Simulation summary

compound  space group  system  functional  n(193 nm, HSE06)  HSE06 birefringence at 193 nm
Tl3MoNF5  P1  wavelength: 193  HSE06 hybrid DFT  2.09  0.357